Simulation summary

## tetragonal F8NpRb3 in I4/mmm
r2SCAN results
magnetisation: 0.10 T

## tetragonal praseodymium oxybromide in P4/nmm, oxygen-on-bromine antisite defect
r²SCAN+rVV10 with HSE06 band edges results
remark: 4f levels left out
transition level above valence band (+1/0): 1.43 eV
transition level below conduction band (+1/0): 4.10 eV
transition level above valence band (0/-1): 2.08 eV
transition level below conduction band (0/-1): 3.45 eV